First-principles data

Q: What does r2SCAN+rVV10 give for GeSbSe2I (C2/m, monoclinic)?
A: The calculated minimum direct band gap is 0.85 eV and the calculated SOC-corrected band gap is 0.45 eV.

Task: estimate the r2SCAN+rVV10 result for KRbAs2S4 (C2, monoclinic).
Answer: principal component of the electric field gradient at the rubidium site 4.24 ×10²¹ V/m², EFG asymmetry parameter η at the Rb site 0.30, absolute value of the nuclear quadrupole coupling constant of rubidium 13.7 MHz, highest Rb NQR frequency 6.94 MHz, principal component of the electric field gradient at the potassium site 1.46 ×10²¹ V/m² and EFG asymmetry parameter η at the K site 0.27

Task: estimate the r2SCAN+rVV10 result for Bi2Cd (Pnnm, orthorhombic).
Answer: real dielectric function ε1(633 nm) -12 and imaginary part of the relative permittivity at 633 nm 23

Q: What does rMS-RPBEl give for Al6CuTi (P4/mmm, tetragonal)?
A: The average volume per atom is 15.5 Å^3/atom.

Q: What does r2SCAN give for alpha-SbO2?
A: The Fröhlich coupling constant α for electrons is 2.36, the electron polaron binding energy Ep is 152 meV, the polaron effective mass m*p (electron) is 1.4 m_e, the Fröhlich coupling constant α for holes is 3.97 and the hole-polaron binding energy Eb is 262 meV.

Q: What does HSE06 + spin-orbit coupling give for holes in NaSn(C2O4)F·H2O (P-1, triclinic)?
A: The (S²σ/τ)_max at T = 300 K is 7.3 ×10¹⁰ W/(m K² s), the (S²σ/τ)_max at T = 600 K is 13 ×10¹⁰ W/(m K² s) and the (S²σ/τ)_max at T = 900 K is 15 ×10¹⁰ W/(m K² s).

Q: What does r2SCAN + spin-orbit coupling give for mobile electrons in Sb2OSeS (C2/m, monoclinic)?
A: The (S²σ/τ)_max at T = 300 K is 9.7 ×10¹⁰ W/(m K² s), the (S²σ/τ)_max at T = 600 K is 23 ×10¹⁰ W/(m K² s) and the (S²σ/τ)_max at T = 900 K is 34 ×10¹⁰ W/(m K² s).

Q: What does r2SCAN give for a neutral Fe vacancy in Fe4Hf4Ge7 (I4/mmm, tetragonal)?
A: The total magnetic moment change ΔM upon vacancy formation is 2.49 Bohr magnetons.